| Crystal | Symmetry | Method | Remark | Result |
|---|---|---|---|---|
| monoclinic Sn₄Y₁₈Rb₃Se₁₇ | C2/m, No. 12 | DFT-PBEsol | - | net magnetic moment 0.00 μB/formula unit |
| rhombohedral BiSc₂Sb | R3̄m, No. 166 | DFT-r2SCAN | - | magnetic moment per formula unit 0.00 μB |
| SrSn3S4 | R-3m | HSEsol | - | magnetic moment 0.00 μB per formula unit |
| cubic perovskite SrFeO3 | Pm-3m | DFT-PBEsol | - | net moment 3.36 μB per formula unit |
| rock-salt VO | Fm-3m | rVV10 | in its own antiferromagnetic order | magnetic moment 0.00 μB/formula unit |
| rhombohedral HgRb₄As₂ | R3̄m, No. 166 | r²SCAN+rVV10 | - | net moment 0.00 μB per formula unit |
| Y3MgH4 | P4/mmm | DFT-r2SCAN | the magnetic order is undecided | total magnetic moment per formula unit 0.21 μB |
| hexagonal Cd₂Pr | P6/mmm, No. 191 | DFT-PBEsol | other calculations of this phase find no net moment | magnetic moment 2.62 μB per formula unit |
| trigonal Ga₃Ni₂Mn | P3̄m1, No. 164 | DFT-r2SCAN | - | net magnetic moment 0.00 μB per formula unit |
| BiW2O6 | C2/c | DFT-r2SCAN | - | net moment per formula unit 0.00 μB |
| NbMoAl6 | C2/m | DFT-r2SCAN | another spin order may be lower | net moment per formula unit 0.61 μB |
| NdHI2 | R3m | HSE06+D3(BJ) | not the ground state | total spin moment per formula unit 3.0 μB |